First-principles data

DFT-r2SCAN run on Hf4SiC2 [No. 63], helium interstitial finished: Δμ_tot of the cell upon incorporation of a single He atom = 0.00 Bohr magnetons
DFT-HSE06 run on PbBAsO5 [P31] finished: theoretical minimum direct band gap = 5.48 eV, theoretical band gap in the presence of spin-orbit coupling = 4.92 eV, theoretical min. direct gap (incl. SOC) = 5.12 eV